Computed values

Formula  Space group  Case  Functional  Remark  Result
NaBiTe₂  No. 166  -  r2SCAN+D3(BJ)  -  relative permittivity ε_r (electronic contribution, averaged over directions) 11.86; polarization-averaged long-wavelength refractive index 3.443
Co3Pd8  C2/m  -  r²SCAN  -  K_0 178 GPa
SnSe3  P21/m  holes  HSE06 + SOC  -  maximum power factor divided by relaxation time at 300 K 3.4 ×10¹⁰ W/(m K² s); maximum power factor divided by relaxation time at 600 K 9.3 ×10¹⁰ W/(m K² s); maximum power factor divided by relaxation time at 900 K 13 ×10¹⁰ W/(m K² s)
C₁₆H₁₆N₂O₄Se  No. 15  -  r2SCAN+rVV10  -  m_h* (∥ c) 2.4 m_e
Sc₃Ru₂RhAl₃  No. 189  -  r²SCAN  -  L* (CIELAB colour) 83; colour parameter a* 0.00; b* 2; C* (CIELAB color) 2
K₄CuAuSb₂  No. 12  -  r2SCAN+rVV10 shifted to the HSE06 gap  -  refractive index along the b axis at 589 nm 2.73; RI at 589 nm (45° from the c axis) 3.41; n(589 nm) at 43° from the a axis 3.91
wurtzite AlN  P63mc  C on N's site  HSE  C_N(+5) may not be converged; C_N(+4) may not be converged  E(4+/5+) - E_VBM 0.11 eV; E_CBM - E(4+/5+) 5.49 eV
Li2PbTiO4  Pmn21  -  HSE  -  calculated bandgap energy 4.5 eV